Task: estimate the r²SCAN result for Mn4Ni5Al3 in P3m1.
Answer: cell volume V (12 atoms) 147.7 Å³ and volume per atom 12.31 Å³

Q: What does r2SCAN+rVV10 give for C30H22Cl4CuN8O4 in P-1?
A: The cell volume V (Z = 1) is 719.7 Å³.

Task: estimate the r²SCAN result for Mn2Ni3Ga in C2/m.
Answer: cell volume V 291.6 Å³ and number of formula units Z 4

Q: What does SCAN give for WTiSi2 in P-6m2?
A: The cell volume V (Z = 1) is 58.68 Å³.

Task: estimate the HSE06 result for AgGaTe2O8 in C2/m (remark: doubtful: it relaxed to a cell whose proportions differ from the given one's by over 8%).
Answer: cell volume V (24 atoms) 383.0 Å³

Task: estimate the PBE result for rocksalt GaN.
Answer: cell volume V 78.03 Å³ and number of formula units Z 4

Q: What does r²SCAN give for CaVZnF6 in P312?
A: The cell volume V is 119.0 Å³, the number of formula units Z is 1 and the volume per atom is 13.22 Å³.

Task: estimate the PBEsol result for TaNb3AsBi3 in Pmm2.
Answer: cell volume V (Z = 1) 169.0 Å³

Task: estimate the r2SCAN+rVV10 result for FeRh2Zn in P4/mmm.
Answer: cell volume V 53.01 Å³ and number of formula units Z 1

Task: estimate the optB88-vdW result for MoSTe in R3m.
Answer: cell volume V (hexagonal axes) 198.4 Å³ and number of formula units Z 3

Task: estimate the r²SCAN result for Ca4AgAl in P4/mmm.
Answer: cell volume V (Z = 1) 186.3 Å³ and volume per atom 31.05 Å³

Q: What does SevenNet-0 (machine-learned potential) give for ordered In0.25Ga0.5Al0.25Sb0.5As0.5 in Cm?
A: The cell volume V (16 atoms) is 451.9 Å³.

Q: What does r²SCAN give for VP2O7 in P2_1/c?
A: The cell volume V (Z = 4) is 586.0 Å³.

Q: What does PBEsol give for ordered Ga0.25Sc0.75N in Pm?
A: The cell volume V (8 atoms) is 101.4 Å³ and the volume per atom is 12.67 Å³.

Task: estimate the PET-OMat-S (machine-learned potential) result for Sc6Co2Ni3Pt in I4mm.
Answer: cell volume V 385.2 Å³ and number of formula units Z 2

Q: What does HSE06 give for GaSiSbN4 in R3?
A: The cell volume V (hexagonal axes, 21 atoms) is 354.5 Å³.

Task: estimate the r2SCAN+U result for Cs2U2O7 in C2/m.
Answer: cell volume V 437.6 Å³ and number of atoms in the cell 22

Task: estimate the PET-OMAD-S (machine-learned potential) result for ScNbN2 in P3m1.
Answer: cell volume V (Z = 4) 171.8 Å³

Q: What does r²SCAN give for Y5Mg4Al4 in I4/m?
A: The cell volume V (26 atoms) is 647.9 Å³.

Task: estimate the r2SCAN+D3(BJ) result for IrO2 in Pa-3.
Answer: cell volume V (Z = 4) 115.5 Å³

Q: What does PBEsol give for WInO4 in C2/m?
A: The cell volume V is 286.0 Å³ and the number of atoms in the cell is 24.

Task: estimate the r²SCAN result for TlKCdO2 in I4mm.
Answer: cell volume V 214.1 Å³ and number of formula units Z 2

Q: What does r²SCAN give for BiOF in Pnma?
A: The cell volume V is 174.8 Å³ and the number of atoms in the cell is 12.

Task: estimate the HSE06 result for Na2PbSnCl6 in R3.
Answer: cell volume V (hexagonal axes) 889.9 Å³ and number of atoms in the cell 30